| compound | symmetry | experiment | theory | result |
|---|---|---|---|---|
| Sc3HfZn8 | P3m1 | - | r2SCAN | modulus of elasticity in shear 63.5 GPa; E 157 GPa; Poisson's ratio ν 0.23; mass density 7.05 g/cc; hydrostatic bulk modulus 97.7 GPa; universal anisotropic index 0.00 |
| orthorhombic Ga₄CaSr | Imm2 | - | r2SCAN | modulus of elasticity in shear 37.6 GPa; E 90.7 GPa; Poisson's ratio ν 0.21; mass density 5.06 g/cc; hydrostatic bulk modulus 51.3 GPa; universal anisotropic index 0.20 |
| monoclinic Bi₂RhCoZr₂ | Pm | - | r2SCAN | modulus of elasticity in shear 61.8 GPa; E 160 GPa; Poisson's ratio ν 0.30; mass density 10.1 g/cc; hydrostatic bulk modulus 132 GPa; universal anisotropic index 0.11 |
| monoclinic Nb₂Ta₈Zr | C2/m | - | r2SCAN | modulus of elasticity in shear 48.4 GPa; E 133 GPa; Poisson's ratio ν 0.38; mass density 14.1 g/cc; hydrostatic bulk modulus 178 GPa; universal anisotropic index 0.01 |
| tetragonal RhY₅S₄ | I4/mmm | - | r2SCAN | modulus of elasticity in shear 48.7 GPa; E 124 GPa; Poisson's ratio ν 0.27; mass density 5.19 g/cc; hydrostatic bulk modulus 91.1 GPa; universal anisotropic index 0.95 |
| orthorhombic SmF₃ | Pnma | density 6.64 g/cm³ (YF3 type, after shock compression) | r2SCAN | modulus of elasticity in shear 56.5 GPa; E 148 GPa; Poisson's ratio ν 0.31; mass density 6.74 g/cc; hydrostatic bulk modulus 125 GPa; universal anisotropic index 0.30 |
| tetragonal NbSiO₄ | I4₁/a | - | r2SCAN | modulus of elasticity in shear 125 GPa; E 326 GPa |
| tetragonal Zn₅Au₄Ti | P4/mmm | - | r2SCAN | modulus of elasticity in shear 32.6 GPa; E 90.4 GPa; Poisson's ratio ν 0.38; mass density 12.4 g/cc; hydrostatic bulk modulus 131 GPa; universal anisotropic index 3.0 |